Simulation summary

C10H16Cl2N4O8 (space group P-1) by hybrid DFT (HSE06) -> calculated Eg 6.0 eV
Ba2PbF6 (space group Immm), (001) surface, 12.8 Å film by DFT (r2SCAN) (remark: doubtful) -> calculated Eg 5.2 eV
La12Ru6In (space group Im-3) by DFT (r2SCAN) -> calculated Eg 0.0 eV
ordered MgZnZr0.5Ti0.5Ir (space group P-4m2) by DFT (r2SCAN) -> calculated Eg 0.0 eV